| compound | symmetry | method | result |
|---|---|---|---|
| monoclinic C14H10ClN3S2 | P21 | r²SCAN+rVV10 | electron density of states mass 7.4 m_e; effective density of conduction states at 300 K 5.1e+20 per cm³; distance to the next conduction band 0.00 eV; hole mass 10 m_e; hole density of states mass 11 m_e; effective density of valence states at 300 K 9.8e+20 per cm³ |
| hydromagnesite (Mg5(CO3)4(OH)2·4H2O) | - | r²SCAN+rVV10 | electron density of states mass 0.64 m_e; effective density of conduction states at 300 K 1.3e+19 per cm³; distance to the next conduction band 0.75 eV; hole mass 24 m_e; hole density of states mass 13 m_e; effective density of valence states at 300 K 1.2e+21 per cm³ |
| triclinic C13H14N2O6 | P1 | r²SCAN+rVV10 | electron density of states mass 9.8 m_e; effective density of conduction states at 300 K 7.7e+20 per cm³; distance to the next conduction band 2.02 eV; hole mass 3.5 m_e; hole density of states mass 5.2 m_e; effective density of valence states at 300 K 3e+20 per cm³ |
| tetragonal AgGaCl4 | P-42c | r²SCAN+rVV10 | electron density of states mass 0.46 m_e; effective density of conduction states at 300 K 7.9e+18 per cm³; distance to the next conduction band 0.98 eV; hole mass 7.4 m_e; hole density of states mass 14 m_e; effective density of valence states at 300 K 1.3e+21 per cm³ |
| Li7O2Cl3 | I4/mmm | r2SCAN | electron density of states mass 0.57 m_e; effective density of conduction states at 300 K 1.1e+19 per cm³; distance to the next conduction band 1.21 eV; hole mass 2.8 m_e; hole density of states mass 6.2 m_e; effective density of valence states at 300 K 3.9e+20 per cm³ |
| CuZnF4 | C2/c | r2SCAN | electron density of states mass 18 m_e; effective density of conduction states at 300 K 2e+21 per cm³; distance to the next conduction band of its spin 0.00 eV; hole mass 31 m_e; hole density of states mass 16 m_e; effective density of valence states at 300 K 1.6e+21 per cm³ |
| MnFe2F6 | P42/mnm | r²SCAN+U | electron density of states mass 0.53 m_e; effective density of conduction states at 300 K 9.6e+18 per cm³; distance to the next conduction band of its spin 0.62 eV; hole mass 18 m_e; hole density of states mass 14 m_e; effective density of valence states at 300 K 1.3e+21 per cm³ |
| orthorhombic YSi3N5 | P212121 | r2SCAN | electron density of states mass 4.5 m_e; effective density of conduction states at 300 K 2.4e+20 per cm³; distance to the next conduction band 0.00 eV; hole mass 4.9 m_e; hole density of states mass 8.8 m_e; effective density of valence states at 300 K 6.5e+20 per cm³ |
| tetragonal RbAgO | I4/mmm | r2SCAN | electron density of states mass 0.88 m_e; effective density of conduction states at 300 K 2.1e+19 per cm³; distance to the next conduction band 0.69 eV; hole mass 4.8 m_e; hole density of states mass 12 m_e; effective density of valence states at 300 K 1e+21 per cm³ |
| monoclinic Cs3NbBr7 | Cm | r²SCAN+rVV10 | electron density of states mass 4.2 m_e; effective density of conduction states at 300 K 2.1e+20 per cm³; distance to the next conduction band of its spin 0.02 eV; distance to the conduction bottom of the other spin 0.48 eV; hole mass 17 m_e; hole density of states mass 8.8 m_e |
| monoclinic FrRbSnO3 | C2/c | r2SCAN | electron density of states mass 0.36 m_e; effective density of conduction states at 300 K 5.4e+18 per cm³; distance to the next conduction band 2.72 eV; hole mass 2.2 m_e; hole density of states mass 7.5 m_e; effective density of valence states at 300 K 5.2e+20 per cm³ |
| monoclinic Ac(OH)Br2 | P21/m | r²SCAN+rVV10 | electron density of states mass 0.63 m_e; effective density of conduction states at 300 K 1.3e+19 per cm³; distance to the next conduction band 0.98 eV; hole mass 1.6 m_e; hole density of states mass 1.9 m_e; effective density of valence states at 300 K 6.7e+19 per cm³ |
| orthorhombic NH4Al(CO3)(OH)2 | Pnma | r²SCAN+rVV10 | electron density of states mass 0.62 m_e; effective density of conduction states at 300 K 1.2e+19 per cm³; distance to the next conduction band 0.33 eV; hole mass 5.1 m_e; hole density of states mass 5.2 m_e; effective density of valence states at 300 K 3e+20 per cm³ |
| MnInTiTe3 | P21/m | r²SCAN+rVV10 | electron density of states mass 2.6 m_e; effective density of conduction states at 300 K 1.1e+20 per cm³; distance to the next conduction band of its spin 0.00 eV; hole mass 0.56 m_e; hole density of states mass 1.3 m_e; effective density of valence states at 300 K 3.9e+19 per cm³ |
| orthorhombic RaNiF4 | Cmc21 | r²SCAN+U | electron density of states mass 10 m_e; effective density of conduction states at 300 K 7.9e+20 per cm³; distance to the next conduction band of its spin 0.01 eV; hole mass 21 m_e; hole density of states mass 17 m_e; effective density of valence states at 300 K 1.7e+21 per cm³ |
| BaZnNiF7 | P21/c | r²SCAN+U | electron density of states mass 8.0 m_e; effective density of conduction states at 300 K 5.7e+20 per cm³; distance to the next conduction band of its spin 0.00 eV; distance to the conduction bottom of the other spin 1.58 eV; hole mass 6.1 m_e; hole density of states mass 5.8 m_e |
| monoclinic C12H8MnN4S2 | C2/c | r²SCAN+rVV10 | electron density of states mass 6.7 m_e; effective density of conduction states at 300 K 4.3e+20 per cm³; distance to the next conduction band of its spin 0.11 eV; hole density of states mass 18 m_e; effective density of valence states at 300 K 1.9e+21 per cm³; distance to the next valence band of its spin 0.48 eV |
| tetragonal BeCdGe2P4 | I-4 | r2SCAN | electron density of states mass 0.48 m_e; effective density of conduction states at 300 K 8.3e+18 per cm³; distance to the next conduction band 0.11 eV; hole mass 0.38 m_e; hole density of states mass 0.91 m_e; effective density of valence states at 300 K 2.2e+19 per cm³ |
| orthorhombic NaMnBrCl2 | Cmcm | r²SCAN+U | electron density of states mass 3.8 m_e; effective density of conduction states at 300 K 1.9e+20 per cm³; distance to the next conduction band of its spin 0.20 eV; hole mass 1.5 m_e; hole density of states mass 4.7 m_e; effective density of valence states at 300 K 2.6e+20 per cm³ |
| trigonal YScCF2 | P3m1 | r2SCAN | electron density of states mass 1.7 m_e; effective density of conduction states at 300 K 5.4e+19 per cm³; distance to the next conduction band 2.40 eV; hole mass 2.2 m_e; hole density of states mass 7.7 m_e; effective density of valence states at 300 K 5.4e+20 per cm³ |
| orthorhombic CaEuCl4 | Cmmm | r²SCAN+rVV10 | electron density of states mass 0.61 m_e; effective density of conduction states at 300 K 1.2e+19 per cm³; distance to the next conduction band of its spin 0.28 eV; distance to the conduction bottom of the other spin 0.33 eV; hole mass 34 m_e; hole density of states mass 21 m_e |
| monoclinic La2GdB10O19 | C2 | r2SCAN | electron density of states mass 35 m_e; effective density of conduction states at 300 K 5.3e+21 per cm³; distance to the next conduction band of its spin 0.00 eV; distance to the conduction bottom of the other spin 1.01 eV; hole mass 23 m_e; hole density of states mass 11 m_e |
| C9H17NO2 | P-1 | r²SCAN+rVV10 | electron density of states mass 9.3 m_e; effective density of conduction states at 300 K 7.2e+20 per cm³; distance to the next conduction band 0.01 eV; hole mass 11 m_e; hole density of states mass 8.5 m_e; effective density of valence states at 300 K 6.2e+20 per cm³ |
| KMgBi | P4/nmm | r²SCAN+rVV10 | electron density of states mass 0.10 m_e; effective density of conduction states at 300 K 8.2e+17 per cm³; distance to the next conduction band 0.55 eV; hole mass 0.53 m_e; hole density of states mass 3.8 m_e; effective density of valence states at 300 K 1.8e+20 per cm³ |